Within PBE, L10 MnGa [No. 123] (remark: other calculations of this phase find no net moment) is found to have a magnetic moment per formula unit of 2.43 μB.
Ba2 Mo1 O6 Pb1 [No. 123] was studied in revPBE (remark: another spin order may be lower), where its magnetic moment equals 0.55 μB per formula unit.
Within r2SCAN, N9 Nb8 O7 [No. 1] (remark: the magnetic order is undecided) is found to have a net magnetic moment per f.u. of 1.00 μ_B.
Li1 O21 Ra3 Ta3 Ti5 [No. 36] was studied in r2SCAN, where its magnetic moment per formula unit equals 0.00 μB.
Within PBEsol, As1 B1 O1 V1 [No. 129] (remark: other calculations of this phase find no net moment) is found to have a total spin moment of 2.66 μB/formula unit.
Within r2SCAN+rVV10, Be1 Rb2 S2 [No. 72] is found to have a total magnetic moment of 0.00 μB/formula unit.
Within r2SCAN, Cr5 Rh1 [No. 123] is found to have a net magnetic moment of 3.17 μB per formula unit.
Within PBEsol, L10 PtMn (remark: not the ground state) is found to have a magnetic moment of 4.39 μB/formula unit.
Within optB86b-vdW, Hf1 Se4 Ti1 [No. 10] is found to have a net moment per formula unit of 0.00 μB.
Within PBEsol, C1 Ga2 Ge1 Mn4 [No. 164] (remark: another spin order may be lower) is found to have a total magnetic moment of 8.55 μB/formula unit.
K3Li2AuTe3 [P63/mmc] was studied in PBE, where its total magnetic moment equals 0.00 μB per formula unit.
Fe3 Se1 [No. 63] was studied in LDA (remark: another spin order may be lower), where its total spin moment equals 7.90 μB/formula unit.
Within LDA, Fe2 Ti1 V1 [No. 123] is found to have a magnetic moment of 0.49 μB per formula unit.
C1 N1 Ni8 [No. 225] was studied in r2SCAN (remark: another spin order may be lower), where its total magnetic moment equals 4.17 μB/formula unit.
In1 K1 O2 [No. 166] was studied in r2SCANh, where its magnetic moment equals 0.00 μB per formula unit.
Within PBE, Mn12 Ni9 P6 Tl2 [No. 225] is found to have a total magnetic moment per formula unit of 0.00 μB.
Sb8Te [P-3m1] was studied in r2SCAN+D4, where its total magnetic moment equals 0.00 μB/formula unit.
Within PBEsol, Al4 Fe5 Pb1 [No. 123] (remark: another spin order may be lower) is found to have a total spin moment of 5.95 μB per formula unit.
Within r2SCAN, LiBiCrO4 [P4322] (remark: another spin order may be lower) is found to have a net moment of 2.00 μB/formula unit.
Pb1 S6 Sn2 [No. 162] was studied in HSE06+D3, where its total magnetic moment per formula unit equals 0.00 μB.
C1 Hf2 [No. 227] was studied in r2SCAN, where its magnetic moment per formula unit equals 0.00 μB.
Within r2SCAN+U, rock-salt CeO is found to have a total spin moment per formula unit of 0.00 μB.
Within LDA, MnAu8Cu2 [C2/m] (remark: another spin order may be lower) is found to have a total magnetic moment per formula unit of 4.05 μB.
Ga1 Mg1 Pt1 [No. 62] was studied in r2SCAN, where its total magnetic moment per formula unit equals 0.00 μB.